{"compound": "CaGa₁₂O₁₉", "space_group": "P6₃mc", "method": "r²SCAN", "magnetic moment [μB per formula unit]": 0.00}
{"compound": "Ba₂ScTiO₆", "space_group": "Fm3̄m", "method": "AM05", "magnetic moment [μB per formula unit]": 0.04}
{"compound": "LaAuMn₂", "space_group": "R3m", "method": "revTPSS", "remark": "not the ground state", "magnetic moment [μB per formula unit]": 7.54}
{"compound": "LaInSb", "space_group": "P4/nmm", "method": "GGA-PBEsol", "magnetic moment [μB per formula unit]": 0.00}
{"compound": "In₆ReO₁₂", "space_group": "R3̄", "method": "HSE", "magnetic moment [μB per formula unit]": 0.00}
{"compound": "Rb₃PdVO₄", "space_group": "Cmcm", "method": "PBE+U", "magnetic moment [μB per formula unit]": 0.00}
{"compound": "PrTeCl", "space_group": "P4/nmm", "method": "PBEsol+SOC", "remark": "other calculations of this phase find no net moment", "magnetic moment [μB per formula unit]": 1.98}
{"compound": "PbRuO₃", "space_group": "Imma", "method": "GGA-PBE", "magnetic moment [μB per formula unit]": 1.60}
{"compound": "RaAc₂O₄", "space_group": "Fd3̄m", "method": "HSE", "magnetic moment [μB per formula unit]": 0.00}
{"compound": "SrGdCrO4", "space_group": "I4mm", "method": "r2SCAN+U", "magnetic moment [μB per formula unit]": 0.00}
{"compound": "Li₄AuN", "space_group": "R3̄m", "method": "r2SCAN+rVV10", "magnetic moment [μB per formula unit]": 0.00}
{"compound": "SrMg2IrGa", "space_group": "P4/mmm", "method": "r²SCAN", "magnetic moment [μB per formula unit]": 0.27}
{"compound": "MnZnGa4O8", "space_group": "F-43m", "method": "mBJ", "remark": "another spin order may be lower", "magnetic moment [μB per formula unit]": 5.00}
{"compound": "D03 LaMg₃", "method": "r²SCAN", "magnetic moment [μB per formula unit]": 0.00}
{"compound": "NaLi₄Ba", "space_group": "P6₃mc", "method": "r²SCAN", "magnetic moment [μB per formula unit]": 0.00}
{"compound": "Pt3CuAg5", "space_group": "Cmcm", "method": "r2SCAN+rVV10", "magnetic moment [μB per formula unit]": 0.00}
{"compound": "MgRhSn₂", "space_group": "P2₁/c", "method": "r²SCAN", "magnetic moment [μB per formula unit]": 0.00}
{"compound": "CrSbO₄", "space_group": "I4₁md", "method": "r²SCAN", "magnetic moment [μB per formula unit]": 0.00}
{"compound": "ZnCdMnNbO₆", "space_group": "P1", "method": "GGA-PBEsol", "remark": "another spin order may be lower", "magnetic moment [μB per formula unit]": 4.0}
{"compound": "PtNi7", "space_group": "P-6m2", "method": "BLYP", "remark": "another spin order may be lower", "magnetic moment [μB per formula unit]": 4.60}
{"compound": "KBaBiO₄", "space_group": "P4/nmm", "method": "r²SCAN", "magnetic moment [μB per formula unit]": 0.00}
{"compound": "MnFeAs", "space_group": "P6̄2m", "method": "GGA-PBEsol", "remark": "other calculations of this phase find no net moment", "magnetic moment [μB per formula unit]": 4.21}
{"compound": "LiCa₃Mg₅P₅S", "space_group": "P3m1", "method": "HSEsol", "magnetic moment [μB per formula unit]": 0.00}
{"compound": "Co₂IrGa₂", "space_group": "P4/mmm", "method": "LDA", "remark": "the magnetic order is undecided", "magnetic moment [μB per formula unit]": 1.61}